Simulation summary

We ran r2SCAN+rVV10 on Ba2CdS3 [Pnma, No. 62] and found that its rms displacement along one axis at 298 K (Ba) is 0.100 Å, its rms displacement along one axis at 298 K (Cd) is 0.104 Å and its rms displacement along one axis at 298 K (S) is 0.104 Å.
When Sc4GeSe3 [I4/mmm] is calculated with r2SCAN, the rms displacement along one axis at 298 K (Sc) is 0.088 Å, the rms displacement along one axis at 298 K (Ge) is 0.076 Å and the rms displacement along one axis at 298 K (Se) is 0.079 Å.
When Sr5Sn3 [I4/mcm, No. 140] is calculated with r2SCAN, the rms displacement along one axis at 298 K (Sr) is 0.131 Å and the rms displacement along one axis at 298 K (Sn) is 0.114 Å.
When rock-salt RbI is calculated with r2SCAN+rVV10, the rms displacement along one axis at 298 K (Rb) is 0.190 Å and the rms displacement along one axis at 298 K (I) is 0.190 Å.
When CuGaSeS [I2_12_12_1, No. 24] is calculated with r2SCAN, the rms displacement along one axis at 298 K (Cu) is 0.122 Å, the rms displacement along one axis at 298 K (Ga) is 0.094 Å, the rms displacement along one axis at 298 K (Se) is 0.091 Å and the rms displacement along one axis at 298 K (S) is 0.092 Å.
When Y3In5O12 [Ia-3d, No. 230] is calculated with r2SCAN, the rms displacement along one axis at 298 K (Y) is 0.075 Å, the rms displacement along one axis at 298 K (In) is 0.074 Å and the rms displacement along one axis at 298 K (O) is 0.089 Å.
When NaOsO3 [Pnma, No. 62] is calculated with r2SCAN, the rms displacement along one axis at 298 K (Na) is 0.100 Å, the rms displacement along one axis at 298 K (Os) is 0.047 Å and the rms displacement along one axis at 298 K (O) is 0.077 Å.
We ran r2SCAN+U on YWO4 [C2, No. 5] and found that its rms displacement along one axis at 298 K (Y) is 0.065 Å, its rms displacement along one axis at 298 K (W) is 0.058 Å and its rms displacement along one axis at 298 K (O) is 0.077 Å.
When Cr2F7 [Imma] is calculated with r2SCAN+U, the rms displacement along one axis at 298 K (Cr) is 0.095 Å and the rms displacement along one axis at 298 K (F) is 0.135 Å.
When NiGaAlO4 [Imma, No. 74] is calculated with r2SCAN+U, the rms displacement along one axis at 298 K (Ni) is 0.058 Å, the rms displacement along one axis at 298 K (Ga) is 0.056 Å, the rms displacement along one axis at 298 K (Al) is 0.059 Å and the rms displacement along one axis at 298 K (O) is 0.063 Å.
When Ba2Mg17 [R-3m, No. 166] is calculated with r2SCAN, the rms displacement along one axis at 298 K (Ba) is 0.108 Å and the rms displacement along one axis at 298 K (Mg) is 0.124 Å.